Computed values

When MoCu4Ni3 (space group #25) is calculated with r2SCAN+rVV10, the unit cell volume (Z = 1) is 92.47 Å³.
When K2Li2SeTe (space group #99) is calculated with DFT-PBEsol, the unit cell volume is 158.7 Å³ and the number of formula units Z is 1.
We ran r2SCAN+rVV10 on LaAl4 (space group I4/mmm) and found that its cell volume V (10 atoms) is 210.8 Å³.
We ran vdW-DF2 on TaTiNb2Cu4 (space group #99) and found that its volume of the conventional unit cell is 128.6 Å³ and its number of formula units Z is 1.
When Li4HgSb2 (space group #166) is calculated with r2SCAN+rVV10, the cell volume (hexagonal axes) is 429.4 Å³, the number of atoms in the cell is 21 and the volume per atom is 20.45 Å³.
We ran DFT-r2SCAN on CuSc3O5 (space group P-1) and found that its unit cell volume (Z = 8) is 899.3 Å³.
When Cs3FBr2 (space group #187) is calculated with PET-MAD-S 1.6 (machine-learned potential), the cell volume (6 atoms) is 241.9 Å³.
When La2Y2Rh3 (space group #199) is calculated with DFT-r2SCAN, the unit cell volume (28 atoms) is 680.4 Å³.